Simulation summary

compound, symmetry, case, functional, result
CuGeF6, P-1, -, DFT (r2SCAN), energy of formation -2.3 eV/atom
Ba3Bi2, P-3m1, on the lattice of Sr3Bi2, DFT (PBEsol), computed band gap 0.0 eV
CSe2 (carbon diselenide), P4_2/mnm, at 4 GPa, optB86b-vdW, mean electron mass 0.59 m_e
ScCu2In, Fm-3m, on the lattice of GdCu2In, LDA+U, density of states within about 0.2 eV of the Fermi level 0.406 states/eV per atom; mean Fermi velocity 5.827 10⁵ m/s
LaSc2Zn6, P6/mmm, -, DFT (r2SCAN), absorption of a small sphere in water (400 to 700 nm) 20 μm²/μm³; absorption of a small sphere in water (700 to 1350 nm) 5.4 μm²/μm³
Lu2S3, R-3c, -, PBE0, volume 24 Å³/atom
Sc8Si3AsTe4, R-3m, -, DFT (r2SCAN), resistivity times mean free path along worst axis 43.8 ×10⁻¹⁶ Ω m²
Ni6In2N, P4/mmm, "neutral nickel-site vacancy (13-fold site), 36-atom cell", DFT (r2SCAN), density of states within about 0.4 eV of the Fermi level 0.725 states/eV per atom